r²SCAN run on lanthanum iridium gallium silicide (La2Ir3GaSi4) (#115) finished: volume = 18 Å³/atom
PET-OMat-S (machine-learned potential) run on Zr-Fe-Au compound Zr3Fe2Au (#123) finished: volume = 17 Å³/atom
r²SCAN run on La-Ni-Ag compound LaNiAg (#63) finished: volume = 21 Å³/atom
r²SCAN run on CaY3Pt4Cd2 (C2) finished: volume = 22 Å³/atom
HSE06 run on ordered AgIn0.5Ga0.5SeTe (#5) finished: volume = 30 Å³/atom
r2SCAN+U+rVV10 run on CoSb2F8 (#12) finished: volume = 17 Å³/atom
r2SCAN+rVV10 run on C14H14N4O7 (P21) finished: volume = 9 Å³/atom
rev-vdW-DF2 run on Sb4SeS2Te3 (Cm) finished: volume = 29 Å³/atom